Simulation summary

1. Mg3 N4 Sn1 Sr1 (Cm): PET-OMat-S (machine-learned potential) formation enthalpy -0.62 eV atom⁻¹